BiLaRb₂Te₄ (P2/m, #10)
functional: r2SCAN+rVV10
average Bader charge of Rb: 0.78 e
average Bader charge of La: 1.76 e
average Bader charge of Bi: 0.91 e
average Bader charge of Te: -1.06 e

InCuSr (P2₁/m, #11)
functional: r²SCAN
average Bader charge of Sr: 1.26 e
average Bader charge of Cu: -0.57 e
average Bader charge of In: -0.69 e

Mg₄Sr₃Ba (P4/mmm, #123)
functional: r²SCAN
average Bader charge of Ba: 0.89 e
average Bader charge of Sr: 1.13 e
average Bader charge of Mg: -1.07 e

Zn₅Ag₇Ca (Imm2, #44)
functional: r²SCAN
average Bader charge of Ca: 1.43 e
average Bader charge of Ag: -0.28 e
average Bader charge of Zn: 0.10 e

C5H5Br2N3 (Pbcn)
functional: r2SCAN+rVV10
average Bader charge of C: 0.42 e
average Bader charge of H: 0.38 e
average Bader charge of N: -1.29 e
average Bader charge of Br: -0.08 e

AlZn₂CuS₄ (I4̄2m, #121)
functional: r²SCAN
average Bader charge of Cu: 0.53 e
average Bader charge of Zn: 0.96 e
average Bader charge of Al: 2.34 e
average Bader charge of S: -1.20 e

MnH₂Cl₄ (C2/m, #12)
functional: r2SCAN+U+rVV10
average Bader charge of Mn: 1.46 e
average Bader charge of H: 0.39 e
average Bader charge of Cl: -0.56 e

Tl₂GeS₃ (C2/m, #12)
functional: r2SCAN+rVV10
average Bader charge of Tl: 0.62 e
average Bader charge of Ge: 1.38 e
average Bader charge of S: -0.87 e